Simulation summary

Formula & Space group & Method & Remark & E$_{mix}$ (ref. DyPtSb and DyPtBi, both F-43m) [meV/atom] \\
\hline
Dy4Pt4BiSb3 & P-43m & PBEsol+U+SOC & doubtful: it includes the strain energy of another functional's geometry & 8.608 \\